Calculated properties

Cu2AlBSe4 (space group I-4) by r²SCAN → cell volume V 306.7 Å³, number of atoms in the cell 16, volume per atom 19.17 Å³